CaPd(CO3)2 in R-3, at 600 K
functional: DFT (r2SCAN)
upper cut-off frequency enclosing 50% of the integrated spectral thermal conductivity κ(ω): 65 cm-1
upper cut-off frequency enclosing 90% of the integrated spectral thermal conductivity κ(ω): 174 cm-1

silver chromium sulfide AgCr2S4 in Fd-3m, at 300 K
functional: DFT (r2SCAN)
upper cut-off frequency enclosing 50% of the integrated spectral thermal conductivity κ(ω): 39 cm-1
upper cut-off frequency enclosing 90% of the integrated spectral thermal conductivity κ(ω): 143 cm-1